La3CuGa3Ge2 (P-62m); DFT-r2SCAN; reflectance (450 nm) 55 %; reflectance (550 nm) 62 %; reflectance (633 nm) 59 %; reflectance (650 nm) 57 %
Ir₃Ga₂B (Pmm2); DFT-r2SCAN; reflectance (450 nm) 45 %; reflectance (550 nm) 46 %; reflectance (633 nm) 46 %; reflectance (650 nm) 46 %
LaHg2Cd (Fm-3m); DFT-r2SCAN; reflectance (450 nm) 47 %; reflectance (550 nm) 53 %; reflectance (633 nm) 69 %; reflectance (650 nm) 72 %
TbCo₃B₂ (P6/mmm); DFT-r2SCAN; reflectance (450 nm) 47 %; reflectance (550 nm) 53 %; reflectance (633 nm) 55 %; reflectance (650 nm) 55 %
Hf₂CuGe₄ (Cmcm); DFT-r2SCAN; reflectance (450 nm) 50 %; reflectance (550 nm) 57 %; reflectance (633 nm) 58 %; reflectance (650 nm) 58 %
ErCr2Si2 (I4/mmm); DFT-r2SCAN; reflectance (450 nm) 40 %; reflectance (550 nm) 50 %; reflectance (633 nm) 55 %; reflectance (650 nm) 53 %
Ca₂Au₂AsP (P6̄m2); DFT-r2SCAN; reflectance (450 nm) 43 %; reflectance (550 nm) 48 %; reflectance (633 nm) 47 %; reflectance (650 nm) 46 %
InSn₃ (P6̄m2); DFT-r2SCAN; reflectance (450 nm) 88 %; reflectance (550 nm) 87 %; reflectance (633 nm) 90 %; reflectance (650 nm) 90 %
BaIr₂GaGe (P4/nmm); DFT-r2SCAN; reflectance (450 nm) 52 %; reflectance (550 nm) 48 %; reflectance (633 nm) 52 %; reflectance (650 nm) 52 %
CoPt₃ (C2/m); DFT-r2SCAN; reflectance (450 nm) 66 %; reflectance (550 nm) 68 %; reflectance (633 nm) 71 %; reflectance (650 nm) 72 %
La₂PtSn₃ (Pmm2); DFT-r2SCAN; reflectance (450 nm) 50 %; reflectance (550 nm) 48 %; reflectance (633 nm) 51 %; reflectance (650 nm) 51 %
YCoSi₃ (Cmmm); DFT-r2SCAN; reflectance (450 nm) 45 %; reflectance (550 nm) 42 %; reflectance (633 nm) 42 %; reflectance (650 nm) 42 %
YCo₃B₂ (P6/mmm); DFT-r2SCAN; reflectance (450 nm) 47 %; reflectance (550 nm) 52 %; reflectance (633 nm) 55 %; reflectance (650 nm) 56 %
Ca₂LaScS₄ (P2/m); DFT-r2SCAN; reflectance (450 nm) 8 %; reflectance (550 nm) 10 %; reflectance (633 nm) 12 %; reflectance (650 nm) 15 %
MgAg₆Ga (P4/mmm); DFT-r2SCAN; reflectance (450 nm) 66 %; reflectance (550 nm) 78 %; reflectance (633 nm) 83 %; reflectance (650 nm) 83 %
IrSn4 (Ccce); DFT-r2SCAN; reflectance (450 nm) 60 %; reflectance (550 nm) 59 %; reflectance (633 nm) 56 %; reflectance (650 nm) 56 %
Rh₃CuGa₄ (I4/mmm); DFT-r2SCAN; reflectance (450 nm) 44 %; reflectance (550 nm) 47 %; reflectance (633 nm) 55 %; reflectance (650 nm) 56 %
RuRh₅Ga₆ (Immm); DFT-r2SCAN; reflectance (450 nm) 45 %; reflectance (550 nm) 50 %; reflectance (633 nm) 47 %; reflectance (650 nm) 47 %
YScCuGa (F4̄3m); DFT-r2SCAN; reflectance (450 nm) 43 %; reflectance (550 nm) 45 %; reflectance (633 nm) 51 %; reflectance (650 nm) 52 %
YPtB₄ (I4/mmm); DFT-r2SCAN; reflectance (450 nm) 38 %; reflectance (550 nm) 47 %; reflectance (633 nm) 47 %; reflectance (650 nm) 48 %
VNi₃Al₂ (P4/mmm); DFT-r2SCAN; reflectance (450 nm) 49 %; reflectance (550 nm) 46 %; reflectance (633 nm) 46 %; reflectance (650 nm) 47 %
Cu₁₂Ga₃Al (P4/mmm); DFT-r2SCAN; reflectance (450 nm) 59 %; reflectance (550 nm) 58 %; reflectance (633 nm) 68 %; reflectance (650 nm) 71 %
V₄CuGaC₂ (P6̄m2); DFT-r2SCAN; reflectance (450 nm) 53 %; reflectance (550 nm) 50 %; reflectance (633 nm) 51 %; reflectance (650 nm) 53 %
Ag₂Au₃Zn₇ (P2/m); DFT-r2SCAN; reflectance (450 nm) 70 %; reflectance (550 nm) 71 %; reflectance (633 nm) 71 %; reflectance (650 nm) 71 %